Computed values

- NaEu(C2O4)(SO3)·3H2O (0 1 -1) surface in P-1, #2, terminated by half a plane of H, with H beneath: r2SCAN+rVV10 tensile surface stress averaged over directions -0.1 N/m
- Zr6PtSb2 in P-62m: r2SCAN elastic constant (C11) 210 GPa, elastic constant (C12) 88.4 GPa, elastic constant (C13) 89.8 GPa, elastic constant (C33) 174 GPa, elastic constant (C44) 78.3 GPa
- MgZn2Ga3 in R-3m: r2SCAN plasma frequency 7.32 eV, rms Fermi velocity 10.7 ×10⁵ m/s, resistivity times mean free path 10.4 ×10⁻¹⁶ Ω m², lowest plasma frequency 5.47 eV, highest plasma frequency 8.08 eV, resistivity times mean free path along best axis 8.68 ×10⁻¹⁶ Ω m²
- B2Co2Mo in I4/mmm, #139: r2SCAN+rVV10 volume 9.1 Å³/atom
- Ba13In2 in P-1, #2: r2SCAN log moment slope with log volume 0.35, hydrostatic bulk modulus 9.4 GPa
- lithium borohydride in Pnma, #62, neutral point defect Va_B, B-rich conditions: r2SCAN unrelaxed formation energy 8.46 eV, change of net moment 1 μB
- monoclinic lanthanum dititanate, point defect Ti_La, site 2a: 0.35 0.54 0.89: HSE06 (remark: further charges may be stable) emission width at 300 K (hole capture at charge 0) 0.79 eV
- Mg6Hf9N16 in C2/m, (10-5) surface: r2SCAN surface energy 1.42 J/m2
- SrBiCoSbO6 in P21: r2SCAN+U energy of formation -1.90 eV/atom
- AsN6Sb in R3, #146: r2SCAN theoretical smallest direct gap 1.194 eV
- BaBi2HgMg in P3m1, #156: r2SCAN+rVV10 nearest neighbours (Hg–Bi) 2.95 Å, nearest neighbours (Mg–Bi) 2.97 Å, nearest neighbours (Ba–Bi) 3.54 Å
- CuNbS3 in R-3, #148: r2SCAN0 theoretical band gap 1.62 eV
- Na4NpSe8Y3 in R-3m, #166: r2SCAN+rVV10 shifted to the HSE06 gap refractive index at 589 nm (across c) 2.75, refractive index at 589 nm (along c) 2.34
- BiIn3S4 in Cc, #9, point defect In_Bi: r2SCAN+rVV10 with HSE06 band edges transition level above valence band (+2/+1) 1.16 eV, transition level below conduction band (+2/+1) 0.04 eV, transition level above valence band (+1/0) 1.19 eV, transition level below conduction band (+1/0) 0.01 eV
- a-Si11C89 (ρ = 3.146 g/cm³): r2SCAN+rVV10 (remark: a learned potential made the glass; this method failed its lab check; its conductivities tend to be low) Allen-Feldman thermal conductivity (600 K) 2.46 W/(m K)
- AsBaHMg in P3m1, #156: WC theoretical smallest direct gap 2.168 eV